Simulation summary

## rhombohedral PbGeTe2 in R-3m, #166
r2SCAN+rVV10 shifted to the HSE06 gap results
calculated onset–gap separation (E_onset − E_gap): 0.12 eV
lowest photon energy with direct absorption coefficient α_dir ≥ 10 μm⁻¹: 1.30 eV
direct absorption coefficient at 589 nm: 170 per μm
theoretical maximum power conversion efficiency of a 0.5 μm thick solar cell from direct absorption: 27.1 %